compound  space group  system  functional  remark  result
B20 RuSi  -  +1% strain along [110], no Poisson relaxation  r2SCAN meta-GGA  without LO-TO splitting  maximum zone-center phonon frequency (no LO-TO splitting) 445 cm⁻¹
trigonal Ag$_2$InGaO$_4$  P312  -  GGA-PBEsol  doubtful  directionally averaged hole effective mass (harmonic mean) 1.202 m0
cubic Zn$_3$BeSe$_4$  P$\bar{4}$3m  Al$_{\mathrm{Zn}}$ center, at the defect's most favorable μ limit  r²SCAN with HSE06 band edges  further charges may be stable  ΔH$_f$ (E$_F$ = E$_{VBM}$ + E$_g$/2) -0.05 eV
largely disordered BaRe/a-HfO$_2$, with 4.5 interfacial O atoms per nm²  -  -  r2SCAN meta-GGA  a learned potential made the glass  workfunction of the detached gate metal 2.582 eV
junction between GaN and In$_{0.0625}$Al$_{0.1875}$Ga$_{0.75}$N, (0001) orientation, at the in-plane lattice constant of GaN  -  -  HSE06+SOC  -  ΔE$_c$ (In$_{0.0625}$Al$_{0.1875}$Ga$_{0.75}$N relative to GaN) 0.048 eV; calculated bandgap of GaN 3.223 eV; calculated bandgap of In$_{0.0625}$Al$_{0.1875}$Ga$_{0.75}$N 3.314 eV
monolayer Sb$_2$Te$_3$ in contact with AuIn$_2$(111)  -  -  r²SCAN+rVV10  -  W$_{ad}$ (unrelaxed) 0.480 J/m2; interface distance d 2.757 angstrom; contact work function 4.133 eV; ΔE$_{vac}$ on adding the sheet 0.144 eV
rhombohedral BaCo$_2$V$_2$O$_8$  R$\bar{3}$  -  r²SCAN+U  -  average atomic basin volume of barium from Bader analysis 24.1 Å^3; average atomic basin volume of cobalt from Bader analysis 8.8 Å^3; average atomic basin volume of vanadium from Bader analysis 7.4 Å^3; average atomic basin volume of oxygen from Bader analysis 13.9 Å^3
B-Si-O-N glass (cation ratio B:Si = 50:50, N/(N+O) = 0.45)  -  -  r²SCAN with HSE06's shift  a learned potential made the glass  calculated optical gap E$_{opt}$ from Tauc extrapolation 5.19 eV; index of refraction at 633 nm 1.675
orthorhombic Ba$_2$AsSe$_3$Br  Pnma  H$_{\mathrm{i}}$ center, at the defect's most favorable μ limit  r²SCAN+rVV10 with HSE06 band edges  -  ΔH$_f$ (E$_F$ = E$_{VBM}$ + E$_g$/2) 1.75 eV
orthorhombic Cd$_2$GeAs$_4$  Pnma  -  r2SCAN meta-GGA  -  frequency of the highest phonon mode 285 cm⁻¹; average phonon frequency 148 cm⁻¹; Debye temperature from the mean phonon frequency 284 K; largest frequency gap in the phonon band structure 30 cm⁻¹; ZPVE 27.6 meV/atom; specific heat at constant volume at 298 K 0.277 J g⁻¹ K⁻¹
monoclinic C$_4$H$_{12}$N$_2$O$_{10}$P$_2$V$_2$  P2$_1$/c  -  r²SCAN+U+rVV10  -  Weiss temperature -3.5 K
tetragonal AgAl$_3$P$_2$Se$_2$  P$\bar{4}$m2  -  WC  doubtful  directionally averaged hole effective mass (harmonic mean) 0.479 m0
hexagonal Ag$_2$GaAlO$_4$  P$\bar{6}$m2  -  GGA-PBEsol  -  bulk elastic modulus 163 GPa
GaTeCl  Pnnm  -  HSE06 hybrid DFT  -  calculated minimum vertical gap between the valence and conduction bands 3.16 eV; calculated band gap with SOC 2.85 eV
MgZn3S4  Pm  -  r2SCAN meta-GGA  -  mean atomic volume 20.4 A^3/atom
orthorhombic TaNbNi  Fddd  -  r2SCAN meta-GGA  -  product of resistivity and electron mean free path along the least favourable axis 17.6 ×10⁻¹⁶ Ω m²
LiCoPtS4  Imma  -  r2SCAN meta-GGA  -  formation energy relative to the convex hull 0.0 meV/atom; cohesive energy 4.12 eV atom⁻¹; ρ$_{calc}$ 5.38 g/cm³; formation energy with SOC -0.725 eV atom⁻¹
Al$_{0.65}$Nb$_{0.35}$O$_x$ glass  -  -  r²SCAN+rVV10  a learned potential made the glass  volumetric mass density 3.942 g/cm³; E 123.985 GPa; mean cation coordination number 5.087; average bond distance 1.884 angstrom; per-atom formation energy -3.058 eV atom⁻¹
Ti5AuZn4  Pmmm  -  r2SCAN meta-GGA  -  cohesive energy 3.57 eV atom⁻¹; ρ$_{calc}$ 7.39 g/cm³; formation energy with SOC -0.303 eV atom⁻¹
K4NiPdS4  C2/m  -  HSE06 hybrid DFT  -  ρ$_{calc}$ 3.155 g/cm³; mean nearest-neighbour distance 2.661 angstrom; length of lattice vector a 10.06 angstrom; lattice constant b 7.142 angstrom; cell parameter along the c axis 7.029 angstrom; cell angle beta (conventional cell) 110.4 deg
PdRuO4  Cmmm  -  r2SCAN meta-GGA  -  plasma frequency 2.13 eV; RMS Fermi velocity 2.49 ×10⁵ m/s; ρ$_0$ × λ 30.2 ×10⁻¹⁶ Ω m²; smallest intraband plasma frequency 1.90 eV; largest principal plasma frequency 2.27 eV; product of resistivity and electron mean free path along the most favourable axis 27.4 ×10⁻¹⁶ Ω m²
tetragonal In$_2$SeS$_2$  I4$_1$md  -  r²SCAN+rVV10  without LO-TO splitting  maximum zone-center phonon frequency (no LO-TO splitting) 354 cm⁻¹
rhombohedral Ni$_3$Cu$_3$S$_8$  R$\bar{3}$m  Li$_{\mathrm{Cu}}$ center (6-fold site), on 1 of 6 sublattice sites  r²SCAN+SOC  -  near-Fermi-level density of states (DOS, window half-width ≈ 0.4 eV) 0.576 states/eV per atom
Nb4Ni2In5  P2/m  -  r2SCAN meta-GGA  -  real part of the dielectric function at 633 nm 4.2; imaginary part of the dielectric function at 633 nm 24